Computed values

crystal; space group; theory; result
C10H10MnN4O10; P21/c; r2SCAN+rVV10; "electrons per atom (filled shells, N 2p) 3.3; band centre from the valence band top (filled shells, N 2p) -6.15 eV; electrons per atom (filled shells, H 1s) 0.4; band centre from the valence band top (filled shells, H 1s) -8.84 eV"
SnRb3Br7; Cm, No. 8; r2SCAN+rVV10; "electrons per atom (filled shells, Rb 4p) 6.0; band centre from the valence band top (filled shells, Rb 4p) -9.53 eV; electrons per atom (filled shells, Sn 5s) 1.2; band centre from the valence band top (filled shells, Sn 5s) -7.59 eV; electrons per atom (filled shells, Sn 5p) 1.9; electrons per atom (filled shells, Br 4p) 5.5"
Pd3MgH; Pm-3m, No. 221; r2SCAN; "electrons per atom (filled shells, Pd 4d) 9.5; band centre from the Fermi level (filled shells, Pd 4d) -2.57 eV; electrons per atom (filled shells, H 1s) 1.1; band centre from the Fermi level (filled shells, H 1s) -7.33 eV"
Zn3Pt4Mn; I4/mmm, No. 139; r2SCAN; "electrons per atom (filled shells, Mn 3d) 5.5; band centre from the Fermi level (filled shells, Mn 3d) -3.17 eV; electrons per atom (filled shells, Pt 5d) 9.3; band centre from the Fermi level (filled shells, Pt 5d) -3.47 eV; electrons per atom (filled shells, Zn 3d) 10; band centre from the Fermi level (filled shells, Zn 3d) -7.43 eV"
InPdNiY; F-43m, No. 216; r2SCAN; "electrons per atom (filled shells, In 5s) 1.1; band centre from the Fermi level (filled shells, In 5s) -6.14 eV; electrons per atom (filled shells, In 5p) 2.4; band centre from the Fermi level (filled shells, In 5p) -2.70 eV"
Ag2Pd5Sb; I4/mmm, No. 139; r2SCAN; "electrons per atom (filled shells, Pd 4d) 9.4; band centre from the Fermi level (filled shells, Pd 4d) -2.72 eV; electrons per atom (filled shells, Ag 4d) 9.8; band centre from the Fermi level (filled shells, Ag 4d) -4.45 eV; electrons per atom (filled shells, Sb 5s) 1.6; band centre from the Fermi level (filled shells, Sb 5s) -10.21 eV"
Y2Zr2O7; Fd-3m; r2SCAN; "electrons per atom (filled shells, Y 4d) 1.1; band centre from the valence band top (filled shells, Y 4d) -2.52 eV; electrons per atom (filled shells, Zr 4d) 1.7; band centre from the valence band top (filled shells, Zr 4d) -3.08 eV; electrons per atom (filled shells, O 2p) 4.9; band centre from the valence band top (filled shells, O 2p) -1.93 eV"
VAlLi2O4; P-1, No. 2; r2SCAN+U; "electrons per atom (filled shells, Al 3p) 0.6; band centre from the valence band top (filled shells, Al 3p) -5.69 eV; electrons per atom (filled shells, V 3d) 3.2; band centre from the valence band top (filled shells, V 3d) -2.38 eV; electrons per atom (filled shells, O 2p) 5.2; band centre from the valence band top (filled shells, O 2p) -4.28 eV"